Simulation summary

Within DFT-r2SCAN, Ba8RhPd5 (space group I-4, no. 82) is found to have a volume of the unit cell of 927.4 Å³, a number of formula units Z of 2 and a volume per atom of 33.12 Å³.
GaO(OH) (space group P212121, no. 19) was studied in DFT-r2SCAN, where its unit cell volume equals 125.3 Å³ and its number of atoms in the cell equals 16.
Sr2Cu2IrO5 (space group I4/mmm, no. 139) was studied in DFT-r2SCAN, where its conventional cell volume (160 atoms) equals 2046 Å³.
Cu9InSn2 (space group P-6m2, no. 187) was studied in DFT-PBEsol, where its cell volume V (12 atoms) equals 177.7 Å³.
Y2AlGaO6 (space group R3, no. 146) was studied in DFT-PBEsol, where its unit cell volume (hexagonal axes, 30 atoms) equals 317.9 Å³.
Within r²SCAN+D3(BJ), HfNbCN (space group C2, no. 5) is found to have a unit-cell volume of 365.1 Å³ and a number of atoms in the cell of 32.
SrZnSi3 (space group I4mm, no. 107) was studied in OFR2, where its unit cell volume equals 190.5 Å³, its number of atoms in the cell equals 10 and its volume per atom equals 19.05 Å³.
MoNi3Zn2 (space group P4/mmm) was studied in DFT-r2SCAN, where its unit cell volume (Z = 1) equals 72.03 Å³.
LaCo3Ni2 (space group Cmmm) was studied in MACE-MPA-0 (machine-learned potential), where its conventional cell volume equals 174.3 Å³, its number of formula units Z equals 2 and its volume per atom equals 14.52 Å³.
Within DFT-r2SCAN, Li2La2Sb3As (space group P4mm, no. 99) is found to have a unit-cell volume of 204.1 Å³ and a number of formula units Z of 1.
Within SevenNet-0 (machine-learned potential), Cs3SO4F (space group P-43m) is found to have a volume of the conventional unit cell (9 atoms) of 214.6 Å³.
Ba3Sr (space group I4/mmm) was studied in DFT-HSE06, where its conventional cell volume (8 atoms) equals 525.3 Å³ and its volume per atom equals 65.67 Å³.
Within DFT-r2SCAN, Cs2KFe3F12 (space group C2/m, no. 12) is found to have a unit-cell volume (Z = 2) of 602.6 Å³.
Bi3CrSe6 (space group P21/m) was studied in r²SCAN+rVV10, where its volume of the conventional unit cell equals 546.8 Å³ and its number of formula units Z equals 2.
Ni4BGe (space group P4/mmm, no. 123) was studied in DFT (LDA), where its conventional cell volume (6 atoms) equals 65.02 Å³.
Ag5Hf2F13 (space group P1) was studied in r²SCAN+rVV10, where its unit-cell volume (20 atoms) equals 266.8 Å³.
La2Mn2SiO7 (space group P-421m, no. 113) was studied in DFT-HSE06, where its unit cell volume equals 343.4 Å³ and its number of atoms in the cell equals 24.
Within DFT-r2SCAN, NbIrZn (space group P-62m, no. 189) is found to have a unit cell volume of 137.1 Å³ and a number of formula units Z of 3.
Within vdW-DF-cx, ZrFeP (space group Pnma, no. 62) is found to have a volume of the unit cell (Z = 4) of 163.9 Å³.
Co3Pd5 (space group P4/mmm, no. 123) was studied in DFT-r2SCAN, where its unit cell volume (8 atoms) equals 108.9 Å³.
Au2PdAl (space group P4/mmm, no. 123) was studied in DFT-r2SCAN, where its conventional cell volume equals 63.60 Å³, its number of atoms in the cell equals 4 and its volume per atom equals 15.90 Å³.
Sr4CoTaO8 (space group Cmmm, no. 65) was studied in DFT-r2SCAN, where its unit-cell volume equals 375.5 Å³, its number of atoms in the cell equals 28 and its volume per atom equals 13.41 Å³.
Within DFT-PBEsol, In2Te5 (space group I4/m) is found to have a volume of the conventional unit cell of 465.1 Å³ and a number of atoms in the cell of 14.
Tc2N (space group P63/mmc, no. 194) was studied in DFT-r2SCAN, where its cell volume V (6 atoms) equals 66.78 Å³ and its volume per atom equals 11.13 Å³.
CdZrO3 (space group R-3c, no. 167) was studied in DFT-HSE06, where its cell volume V (hexagonal axes) equals 388.5 Å³, its number of formula units Z equals 6 and its volume per atom equals 12.95 Å³.
Within DFT-PBE, RuCo2Si6 (space group Immm, no. 71) is found to have a volume of the conventional unit cell of 244.6 Å³, a number of atoms in the cell of 18 and a volume per atom of 13.59 Å³.
CBr2OS (space group P21/c, no. 14) was studied in SevenNet-l3i5+D3(BJ) (machine-learned potential) (remark: doubtful: it relaxed to a cell whose proportions differ from the given one's by over 8%), where its volume of the conventional unit cell (Z = 4) equals 508.8 Å³.
Within DFT-r2SCAN, VO2F (space group P21/c, no. 14) is found to have a unit cell volume of 184.6 Å³ and a number of formula units Z of 4.
NbRh (space group P4/mmm, no. 123) was studied in vdW-DF-cx, where its volume of the conventional unit cell equals 30.92 Å³, its number of formula units Z equals 1 and its volume per atom equals 15.46 Å³.
Within DFT-HSE06, Cs2Rb2ZnBi2 (space group R-3m, no. 166) is found to have a volume of the conventional unit cell (hexagonal axes) of 1136 Å³ and a number of atoms in the cell of 21.
Bi2FeO6 (space group P321, no. 150) was studied in r²SCAN+U, where its volume of the conventional unit cell equals 348.8 Å³ and its number of atoms in the cell equals 27.
W3SeO12 (space group Pmmm, no. 47) was studied in MACE-MPA-0 (machine-learned potential), where its cell volume V equals 221.6 Å³ and its number of atoms in the cell equals 16.